Computed values

Q: What does SOGGA11 give for Al2 Cu1 Ir1 (space group P-6m2)?
A: The unit cell volume (4 atoms) is 58.11 Å³ and the volume per atom is 14.53 Å³.

Task: estimate the rev-vdW-DF2 result for AlGaTe5 (space group Cmc21).
Answer: cell volume (28 atoms) 902.0 Å³

Q: What does vdW-DF-cx give for Ag1 Cl2 I2 Li1 Tl2 (space group Pmm2)?
A: The volume of the conventional unit cell (Z = 1) is 244.2 Å³.

Task: estimate the r2SCAN-L result for Ir3 Pt5 (space group P4/mmm).
Answer: cell volume V 122.1 Å³ and number of formula units Z 1

Task: estimate the r2SCAN meta-GGA result for Hf1 Si2 V1 (space group Pmmm).
Answer: unit cell volume 60.27 Å³, number of atoms in the cell 4 and volume per atom 15.07 Å³

Q: What does SevenNet-0 (machine-learned potential) give for hexagonal close-packed Ni?
A: The volume of the unit cell is 21.59 Å³ and the number of atoms in the cell is 2.

Q: What does r2SCANh give for Li3 O2 Tl1 (space group R-3m)?
A: The volume of the conventional unit cell (hexagonal axes, Z = 6) is 420.5 Å³.

Task: estimate the PET-OMAD-S (machine-learned potential) result for Cd1 Pt2 Ru1 (space group P4/mmm).
Answer: volume of the unit cell 61.57 Å³ and number of formula units Z 1

Task: estimate the r2SCAN+rVV10 result for Co1 La3 Sb1 (space group Pnma).
Answer: unit cell volume (20 atoms) 584.6 Å³ and volume per atom 29.23 Å³

Task: estimate the r2SCAN0 result for As1 V1 (space group I41md).
Answer: unit cell volume (Z = 4) 114.7 Å³ and volume per atom 14.34 Å³

Task: estimate the DFT (PBE) result for Al1 Fe1 Sm1 (space group Amm2).
Answer: conventional cell volume (24 atoms) 452.6 Å³ and volume per atom 18.86 Å³

Task: estimate the r2SCAN meta-GGA result for O3 Sr1 Ti1 (space group Amm2).
Answer: conventional cell volume (10 atoms) 119.6 Å³

Task: estimate the DFT-LDA result for Al5 In1 N6 (space group P3m1).
Answer: conventional cell volume (Z = 1) 132.1 Å³

Q: What does AM05 give for Ta3NbN2 (space group P3m1)?
A: The unit cell volume (6 atoms) is 79.32 Å³ and the volume per atom is 13.22 Å³.

Q: What does r2SCAN+rVV10 give for Bi1 Na1 S2 (space group P2/c)?
A: The cell volume V is 556.8 Å³ and the number of formula units Z is 6.

Task: estimate the HSE06 hybrid DFT result for Bi1 Ta1 Ti2 (space group P4/mmm).
Answer: unit-cell volume 74.25 Å³ and number of atoms in the cell 4